{"formula": "monoclinic B8As3P5", "sg": "Cm, monoclinic", "xc": "r2SCAN", "cell volume V [Å³]": 396.0, "number of atoms in the cell": 32}
{"formula": "hexagonal Li5Pd", "sg": "P-62m, hexagonal", "xc": "SCAN+rVV10", "cell volume V [Å³]": 94.61, "number of atoms in the cell": 6}
{"formula": "zinc-blende GaSb", "sg": "F-43m", "xc": "r2SCAN", "cell volume V (Z = 4) [Å³]": 230.8}
{"formula": "Ti2TaNbC4", "sg": "P2/m", "xc": "OFR2", "cell volume V [Å³]": 84.96, "number of formula units Z": 1}